r2SCAN+U run on Ba2FeScO6 in Fm-3m, #225, T/K = 600 finished: 50% thermal conductivity accumulation frequency = 74 cm^-1, 90% thermal conductivity accumulation frequency = 265 cm^-1
r2SCAN meta-GGA run on Na3Sr2TaO6 in C2/m, #12, T/K = 600 finished: 50% thermal conductivity accumulation frequency = 48 cm^-1, 90% thermal conductivity accumulation frequency = 163 cm^-1
r2SCAN+U run on Sr2MnAsO6 in I4/m, #87, T/K = 600 finished: 50% thermal conductivity accumulation frequency = 83 cm^-1, 90% thermal conductivity accumulation frequency = 310 cm^-1
r2SCAN meta-GGA run on SrAs2O6 in P-31m, #162, T/K = 600 finished: 50% thermal conductivity accumulation frequency = 96 cm^-1, 90% thermal conductivity accumulation frequency = 367 cm^-1
r2SCAN+U run on Sr3Ni2O5 in Immm, at 600 K finished: 50% thermal conductivity accumulation frequency = 80 cm^-1, 90% thermal conductivity accumulation frequency = 257 cm^-1
r2SCAN meta-GGA run on BaY2O4 in Cmcm, #63, T/K = 300 finished: 50% thermal conductivity accumulation frequency = 66 cm^-1, 90% thermal conductivity accumulation frequency = 175 cm^-1
r2SCAN+rVV10 run on ordered FeSe0.5S0.5 in P4mm, #99, T/K = 300 finished: 50% thermal conductivity accumulation frequency = 47 cm^-1, 90% thermal conductivity accumulation frequency = 121 cm^-1
r2SCAN meta-GGA run on RbGaCr2O8 in C2/m, #12, T/K = 300 finished: 50% thermal conductivity accumulation frequency = 75 cm^-1, 90% thermal conductivity accumulation frequency = 339 cm^-1
r2SCAN meta-GGA run on Ba4AlSbO8 in Cmmm, at 600 K finished: 50% thermal conductivity accumulation frequency = 53 cm^-1, 90% thermal conductivity accumulation frequency = 313 cm^-1
r2SCAN meta-GGA run on LaYGa2O6 in Pmc21, at 300 K finished: 50% thermal conductivity accumulation frequency = 63 cm^-1, 90% thermal conductivity accumulation frequency = 202 cm^-1
r2SCAN+rVV10 run on Sr2SiTe2Se2 in P21/m, #11, T/K = 300 finished: 50% thermal conductivity accumulation frequency = 36 cm^-1, 90% thermal conductivity accumulation frequency = 134 cm^-1
r2SCAN meta-GGA run on Sc2O2S in P63/mmc, #194, T/K = 300 finished: 50% thermal conductivity accumulation frequency = 136 cm^-1, 90% thermal conductivity accumulation frequency = 279 cm^-1
r2SCAN+U run on AgNiF3 in Cmcm, #63, T/K = 300 finished: 50% thermal conductivity accumulation frequency = 71 cm^-1, 90% thermal conductivity accumulation frequency = 288 cm^-1
r2SCAN meta-GGA run on SrZnB2O5 in C2, #5, T/K = 300 finished: 50% thermal conductivity accumulation frequency = 50 cm^-1, 90% thermal conductivity accumulation frequency = 129 cm^-1
r2SCAN+U run on 6H-Ba3Cr2MoO9, T/K = 300 finished: 50% thermal conductivity accumulation frequency = 60 cm^-1, 90% thermal conductivity accumulation frequency = 225 cm^-1
r2SCAN meta-GGA run on Yb2Si2O7 in C2/m, at 300 K finished: 50% thermal conductivity accumulation frequency = 58 cm^-1, 90% thermal conductivity accumulation frequency = 173 cm^-1